amorphous Se0.81Ge0.11Ga0.08 was studied in r2SCAN+rVV10 (remark: a learned potential made the glass), where its lattice vibrational entropy at 300 K equals 5.03 k_B per atom and its zero-point energy (ZPE) equals 26.5 meV atom⁻¹.
amorphous Si50Sr27Al23 oxide was studied in r2SCAN+rVV10 (remark: a learned potential made the glass), where its lattice vibrational entropy at 300 K equals 2.06 k_B per atom and its zero-point energy (ZPE) equals 89.4 meV atom⁻¹.
amorphous Zr0.54La0.38Ba0.08O1.73 was studied in r2SCAN+rVV10 (remark: a learned potential made the glass), where its lattice vibrational entropy at 300 K equals 2.72 k_B per atom and its zero-point energy (ZPE) equals 58.9 meV atom⁻¹.
Within r2SCAN+rVV10, amorphous hafnium lanthanum oxynitride (La/(Hf+La) = 0.3, N/(N+O) = 0.31) (remark: a learned potential made the glass) is found to have a lattice vibrational entropy at 300 K of 2.73 k_B per atom and a zero-point energy (ZPE) of 61.8 meV atom⁻¹.
amorphous Zr49Hf28Ta23 oxide was studied in r2SCAN+rVV10 (remark: a learned potential made the glass), where its lattice vibrational entropy at 300 K equals 2.31 k_B per atom and its zero-point energy (ZPE) equals 69.6 meV atom⁻¹.
Within r2SCAN+rVV10, amorphous Hf0.56Nb0.44O2.22 (remark: a learned potential made the glass) is found to have a lattice vibrational entropy at 300 K of 2.39 k_B per atom and a zero-point energy (ZPE) of 69.9 meV atom⁻¹.
Within r2SCAN+rVV10, amorphous Sn0.62Ge0.16In0.11Zn0.11O1.84 (remark: a learned potential made the glass) is found to have a lattice vibrational entropy at 300 K of 2.39 k_B per atom and a zero-point energy (ZPE) of 69.0 meV atom⁻¹.
amorphous Hf0.47Ti0.29Lu0.24O1.88 was studied in r2SCAN+rVV10 (remark: a learned potential made the glass), where its lattice vibrational entropy at 300 K equals 2.42 k_B per atom and its zero-point energy (ZPE) equals 67.9 meV atom⁻¹.
Within r2SCAN+rVV10, amorphous GaInOx (Ga:In = 64:36) (remark: a learned potential made the glass) is found to have a lattice vibrational entropy at 300 K of 2.45 k_B per atom and a zero-point energy (ZPE) of 67.4 meV atom⁻¹.
Within r2SCAN+rVV10, amorphous Sn0.63Zn0.37Ox (remark: a learned potential made the glass) is found to have a lattice vibrational entropy at 300 K of 2.49 k_B per atom and a zero-point energy (ZPE) of 65.6 meV atom⁻¹.
Within r2SCAN+rVV10, amorphous Si0.72Al0.28O1.86 (remark: a learned potential made the glass) is found to have a lattice vibrational entropy at 300 K of 1.71 k_B per atom and a zero-point energy (ZPE) of 101 meV atom⁻¹.
amorphous silicon-carbon-nitrogen-hydrogen (58 at.% Si, 8 at.% C, 29 at.% N and 5 at.% H, mass density 2.353 g cm⁻³) was studied in r2SCAN+rVV10 (remark: a learned potential made the glass), where its lattice vibrational entropy at 300 K equals 1.60 k_B per atom and its zero-point energy (ZPE) equals 96.3 meV atom⁻¹.
amorphous Cu25Nb18.8Ni18.8Ti18.8Zr18.8 was studied in r2SCAN (remark: a learned potential made the glass), where its lattice vibrational entropy at 300 K equals 4.15 k_B per atom and its zero-point energy (ZPE) equals 30.2 meV atom⁻¹.
amorphous hafnium zirconium oxide (Zr/(Hf+Zr) = 0.1) was studied in r2SCAN+rVV10 (remark: a learned potential made the glass), where its lattice vibrational entropy at 300 K equals 2.44 k_B per atom and its zero-point energy (ZPE) equals 67.5 meV atom⁻¹.
Within r2SCAN+rVV10, amorphous SiO2-CaO (molar ratio 59.2:40.8) (remark: a learned potential made the glass) is found to have a lattice vibrational entropy at 300 K of 2.03 k_B per atom and a zero-point energy (ZPE) of 88.8 meV atom⁻¹.
Within r2SCAN+rVV10, amorphous zirconium lanthanum oxynitride (La/(Zr+La) = 0.3, N/(N+O) = 0.2) (remark: a learned potential made the glass) is found to have a lattice vibrational entropy at 300 K of 2.55 k_B per atom and a zero-point energy (ZPE) of 62.5 meV atom⁻¹.
amorphous S0.5Ga0.2Si0.16Ge0.14 was studied in r2SCAN+rVV10 (remark: a learned potential made the glass), where its lattice vibrational entropy at 300 K equals 3.51 k_B per atom and its zero-point energy (ZPE) equals 44.3 meV atom⁻¹.
Within r2SCAN+rVV10, amorphous In0.7Hf0.3O1.65 (remark: a learned potential made the glass) is found to have a lattice vibrational entropy at 300 K of 2.68 k_B per atom and a zero-point energy (ZPE) of 61.6 meV atom⁻¹.
amorphous Zn52Sn48 oxide was studied in r2SCAN+rVV10 (remark: a learned potential made the glass), where its lattice vibrational entropy at 300 K equals 2.57 k_B per atom and its zero-point energy (ZPE) equals 63.7 meV atom⁻¹.
amorphous Si59Ba28Mg13 oxide was studied in r2SCAN+rVV10 (remark: a learned potential made the glass), where its lattice vibrational entropy at 300 K equals 2.25 k_B per atom and its zero-point energy (ZPE) equals 86.7 meV atom⁻¹.
amorphous Si0.65Ge0.35O2 was studied in r2SCAN+rVV10 (remark: a learned potential made the glass), where its lattice vibrational entropy at 300 K equals 1.90 k_B per atom and its zero-point energy (ZPE) equals 96.1 meV atom⁻¹.
Within r2SCAN+rVV10, an amorphous solid of 15.0% Ga, 25.0% Ge, 60.0% Se by atoms (remark: a learned potential made the glass) is found to have a lattice vibrational entropy at 300 K of 4.70 k_B per atom and a zero-point energy (ZPE) of 27.8 meV atom⁻¹.
amorphous Ag24Sb13Si10Se53 was studied in r2SCAN+rVV10 (remark: a learned potential made the glass), where its lattice vibrational entropy at 300 K equals 5.22 k_B per atom and its zero-point energy (ZPE) equals 25.7 meV atom⁻¹.
amorphous Ni0.56Y0.36Si0.08 was studied in r2SCAN (remark: a learned potential made the glass), where its lattice vibrational entropy at 300 K equals 4.35 k_B per atom and its zero-point energy (ZPE) equals 28.9 meV atom⁻¹.
Within r2SCAN+rVV10, amorphous aluminum boron silicon oxynitride (B/(Al+B+Si) = 0.26, Si/(Al+B+Si) = 0.2, N/(N+O) = 0.5) (remark: a learned potential made the glass) is found to have a lattice vibrational entropy at 300 K of 1.40 k_B per atom and a zero-point energy (ZPE) of 107 meV atom⁻¹.
Within r2SCAN+rVV10, amorphous C56H44 at 2.308 g/cm³ (remark: a learned potential made the glass; the glass is under strong stress) is found to have a lattice vibrational entropy at 300 K of 0.433 k_B per atom and a zero-point energy (ZPE) of 244 meV atom⁻¹.
Within r2SCAN+rVV10, amorphous Si0.92B0.08O1.96 (remark: a learned potential made the glass; the cells have voids) is found to have a lattice vibrational entropy at 300 K of 1.66 k_B per atom and a zero-point energy (ZPE) of 107 meV atom⁻¹.
Within r2SCAN+rVV10, amorphous silicon barium aluminum boron oxynitride (Ba/(Si+Ba+Al+B) = 0.06, Al/(Si+Ba+Al+B) = 0.05, B/(Si+Ba+Al+B) = 0.05, N/(N+O) = 0.22) (remark: a learned potential made the glass) is found to have a lattice vibrational entropy at 300 K of 1.66 k_B per atom and a zero-point energy (ZPE) of 104 meV atom⁻¹.
amorphous Zr0.51Si0.35Hf0.14O2 was studied in r2SCAN+rVV10 (remark: a learned potential made the glass), where its lattice vibrational entropy at 300 K equals 2.09 k_B per atom and its zero-point energy (ZPE) equals 80.5 meV atom⁻¹.
Within r2SCAN+rVV10, amorphous Si60La24Al16 oxynitride with 59% N (remark: a learned potential made the glass) is found to have a lattice vibrational entropy at 300 K of 1.78 k_B per atom and a zero-point energy (ZPE) of 93.7 meV atom⁻¹.
Within r2SCAN+rVV10, amorphous silicon aluminum boron oxynitride (Al/(Si+Al+B) = 0.3, B/(Si+Al+B) = 0.05, N/(N+O) = 0.56) (remark: a learned potential made the glass) is found to have a lattice vibrational entropy at 300 K of 1.37 k_B per atom and a zero-point energy (ZPE) of 106 meV atom⁻¹.
amorphous Cu0.74Y0.26 was studied in r2SCAN (remark: a learned potential made the glass), where its lattice vibrational entropy at 300 K equals 4.61 k_B per atom and its zero-point energy (ZPE) equals 25.7 meV atom⁻¹.